Formula  Space group  Functional  Remark  Result
NeSrTa2O6  Amm2, orthorhombic  HSE06  -  unit-cell volume 259.6 Å³; number of formula units Z 2; volume per atom 12.98 Å³
Bi6As10O23  P1, triclinic  r2SCAN+rVV10  -  unit-cell volume (Z = 1) 613.9 Å³; volume per atom 15.74 Å³
La4SiGeS2  I-4m2, tetragonal  HSE06  -  unit-cell volume 448.0 Å³; number of formula units Z 2
Co2OS  I-42d, tetragonal  PET-MAD-S 1.6 (machine-learned potential)  not the ground state; doubtful: it relaxed to a cell whose proportions differ from the given one's by over 8%  unit-cell volume (Z = 4) 194.2 Å³
LuAlLa2O6  Pm, monoclinic  SevenNet-l3i5+D3(BJ) (machine-learned potential)  -  unit-cell volume (Z = 1) 146.0 Å³
CdHg5SSe5  P3m1  r2SCAN  -  unit-cell volume 347.9 Å³; number of formula units Z 1
CoReTa2  Fm-3m, cubic  r2SCAN  -  unit-cell volume 248.2 Å³; number of formula units Z 4
ZnCu2Ca2SrSi3  Cmcm, orthorhombic  LDA  -  unit-cell volume 724.0 Å³; number of atoms in the cell 36
MnMgGe  P4/nmm, tetragonal  SevenNet-0 (machine-learned potential)  -  unit-cell volume (Z = 2) 97.40 Å³
Cu4Nb2TiTa  P4mm, tetragonal  PBEsol  -  unit-cell volume (8 atoms) 116.6 Å³
lead ferrotantalate  R3, rhombohedral  r2SCAN+U  -  unit-cell volume (hexagonal axes) 389.7 Å³; number of atoms in the cell 30
Ta2AgGa5  P4/mmm  PBEsol  -  unit-cell volume (Z = 1) 128.0 Å³
W2Nb2S5Te2Se  Pm, monoclinic  PBE+D3(BJ)  -  unit-cell volume 242.8 Å³; number of formula units Z 1
CdCa2I6  P-31m, trigonal  LDA  -  unit-cell volume 323.1 Å³; number of atoms in the cell 9
Sr4SbBiO  I4mm, tetragonal  MACE-MPA-0+D3(BJ) (machine-learned potential)  -  unit-cell volume 424.4 Å³; number of atoms in the cell 14
cubic titanium disulphide  Fd-3m, cubic  r2SCAN  -  unit-cell volume (Z = 16) 944.9 Å³; volume per atom 19.69 Å³
AlInNSb  Cm, monoclinic  LDA  -  unit-cell volume (16 atoms) 309.6 Å³; volume per atom 19.35 Å³
SnMn2S4  Cmmm, orthorhombic  PBEsol  -  unit-cell volume 262.9 Å³; number of atoms in the cell 14; volume per atom 18.78 Å³
MoTiN2  P-3m1, trigonal  PET-MAD-S 1.6 (machine-learned potential)  -  unit-cell volume (4 atoms) 39.59 Å³
W3ZrC2  P6_3/mmc, hexagonal  SevenNet-0 (machine-learned potential)  -  unit-cell volume 167.2 Å³; number of formula units Z 2
Cu2SmSi2  I4/mmm, tetragonal  r2SCAN  -  unit-cell volume (Z = 2) 160.0 Å³
Al2InSc2  Cmmm, orthorhombic  r2SCAN  -  unit-cell volume (10 atoms) 198.6 Å³
AlLuN2  I4_1/amd, tetragonal  PBE  -  unit-cell volume 180.4 Å³; number of formula units Z 4
greenockite (cadmium(II) sulfide)  -  PBEsol  -  unit-cell volume (4 atoms) 99.29 Å³; volume per atom 24.82 Å³
SnSr16Ge7O32  P1, triclinic  r2SCANh  -  unit-cell volume 840.6 Å³; number of atoms in the cell 56; volume per atom 15.01 Å³
Rh3TaB  Pm-3m, cubic  r2SCAN  -  unit-cell volume (5 atoms) 67.44 Å³
Fe3O6B  P6_3/m, hexagonal  r2SCAN  -  unit-cell volume (Z = 2) 206.6 Å³; volume per atom 10.33 Å³
ZnAg2SiSe2S2  C2, monoclinic  r2SCAN  -  unit-cell volume (16 atoms) 357.0 Å³; volume per atom 22.31 Å³
Cs3TeF  Pm-3m, cubic  r2SCAN  -  unit-cell volume (5 atoms) 200.1 Å³
Fe2NbZr  P4/mmm, tetragonal  PET-OMat-S (machine-learned potential)  -  unit-cell volume 61.01 Å³; number of formula units Z 1
Ge4SeS3  Cm  r2SCAN+rVV10  -  unit-cell volume 388.9 Å³; number of formula units Z 2; volume per atom 24.31 Å³
Cd3Nb  Pm-3m, cubic  HSE06  -  unit-cell volume (Z = 1) 78.30 Å³